DFT results

## SrBiSe2F, Ge substituting for Bi in a sheet, 1 in 4
optPBE-vdW results
remark: doubtful
work function: 5.37 eV

## AlHfSi(021) slab (No. 63)
r2SCAN results
work function: 4.21 eV

## Ga7AuCa2(112) slab (No. 99), outermost layer 2 Ga, subsurface Ca2Ga4
r2SCAN results
work function: 4.07 eV

## Hf2NbSi2 (P4/mbm), (100) surface, ending in Si over Hf
r2SCAN results
work function: 4.22 eV